Simulation summary

## Pd-Pt-Cu compound PdPt5Cu2 [I4/mmm]
HSE12s results
conventional cell volume (16 atoms): 228.8 Å³
volume per atom: 14.30 Å³